Calculated properties

LiYSe₂ (I4₁/amd, tetragonal) / MACE-MPA-0+D3(BJ) (machine-learned potential) / unit cell volume (Z = 4) 355.3 Å³
Co₃Rh₄Be₃ (P4/mmm, tetragonal) / GGA-PBEsol / unit cell volume 108.4 Å³ / number of atoms in the cell 10 / volume per atom 10.84 Å³
Lu₂SeS (P4/mmm, tetragonal) / r²SCAN / unit cell volume 82.68 Å³ / number of atoms in the cell 4
Y₂PdZnO₆ (R3̄, rhombohedral) / HSE06 / unit cell volume (hexagonal axes, Z = 3) 352.8 Å³